Calculated properties

At the HSE06+D3 level, Sb2O3 (Pccn) shows a total spin moment of 0.00 μB per formula unit.
According to r2SCAN, Y2Rh3Ge5 (No. 72) has a net magnetisation of 0.13 μB per formula unit.
According to r2SCAN+rVV10, Mo2Te3Se (No. 156) has a net magnetic moment of 0.00 μB per formula unit.
According to r2SCAN, Zr2O (No. 149) has a total spin moment of 0.00 μB per formula unit.
At the PBEsol level, MgV2O5 (No. 63) (remark: other calculations of this phase find no net moment) shows a magnetic moment of 2.0 μB per formula unit.
At the r2SCAN level, VCrSi4 (No. 3) shows a net magnetic moment of 0.94 μB/formula unit.
At the r2SCANh level, Ba3Ge4As6 (No. 12) shows a magnetic moment of 0.00 μB/formula unit.
According to LDA, Fe6InSb (No. 123) (remark: another spin order may be lower) has a magnetic moment of 12.58 μB per formula unit.
At the r2SCAN+D4 level, BN (Fmm2) shows a total spin moment of 0.00 μB per formula unit.
At the HSEsol level, Li2BaAs2 (No. 123) shows a total magnetic moment per formula unit of 0.00 μ_B.
According to r2SCAN+U, spinel ZnFe2O4 (No. 227) has a total magnetic moment of 0.00 μB/formula unit.
According to r2SCAN+D4, hexagonal Pd2Ge (P-62m) has a total magnetic moment of 0.00 μB/formula unit.